compound  space group  functional  result
Ba2SrUO6  R-3, rhombohedral  r2SCAN  unit cell volume (hexagonal axes) 522.9 Å³; number of formula units Z 3; volume per atom 17.43 Å³
hexagonal HfB2  -  PBEsol  unit cell volume (Z = 1) 29.27 Å³
CuPt-ordered GaAlAs2  -  PBE  cell volume (hexagonal axes) 283.8 Å³; number of formula units Z 3
δ-WN  -  PBE  volume of the unit cell 20.67 Å³; number of formula units Z 1; volume per atom 10.34 Å³
AgCu2TaTe2S2  P2, monoclinic  r2SCAN  volume of the conventional unit cell 204.4 Å³; number of formula units Z 1
NiMnSiO5  C2/c, monoclinic  r²SCAN+U  volume of the unit cell 336.3 Å³; number of formula units Z 4
W2Pd2AgAu  Imma  PBEsol  unit cell volume 373.6 Å³; number of atoms in the cell 24; volume per atom 15.57 Å³
MgCdPtO4  Imma, orthorhombic  PBEsol  unit cell volume 338.9 Å³; number of atoms in the cell 28; volume per atom 12.10 Å³
ThCr2Si2-type BaPd2As2  I4/mmm, tetragonal  r2SCAN  unit cell volume 212.8 Å³; number of formula units Z 2; volume per atom 21.28 Å³
Zr2Nb3N5  P-6m2, hexagonal  LDA  unit-cell volume 109.8 Å³; number of formula units Z 1
YbPd2Pt  P4/mmm  rVV10+SOC  volume of the unit cell (Z = 1) 70.71 Å³
ScCuCr2S4  P4/mmm, tetragonal  MACE-MPA-0 (machine-learned potential)  unit-cell volume (8 atoms) 135.5 Å³